Computed values

Q: What does r2SCAN+rVV10 give for CsUSe3 [No. 221]?
A: The U–Se nearest-neighbor distance is 2.73 Å and the Cs–Se nearest-neighbor distance is 3.86 Å.

Task: estimate the r2SCAN meta-GGA result for Ca2GaRhO5 [No. 36] (600 K).
Answer: lattice thermal conductivity along the a axis within a single 100 nm grain 5.6 W/(m K), intragranular κ_lat along the b axis (grain size 100 nm) 1.9 W/(m K) and single-grain lattice thermal conductivity κl (c axis, 100 nm grain) 1.8 W/(m K)

Task: estimate the r2SCAN meta-GGA result for Mg3TeSe2 [No. 15] (temperature: 300, grain: 20).
Answer: κL,c(300 K) from DFT (r2SCAN) + phonon BTE 1.90 W/(m K)

Q: What does r2SCAN+rVV10 give for Ba2Sn2Sb2As [No. 12]?
A: The ωp is 2.24 eV, the RMS Fermi velocity is 4.75 ×10⁵ m/s, the product of resistivity and mean free path is 51.9 ×10⁻¹⁶ Ω m², the lowest plasma frequency ωp is 1.35 eV, the maximum plasma frequency is 2.92 eV and the resistivity × MFP along the best axis is 30.3 ×10⁻¹⁶ Ω m².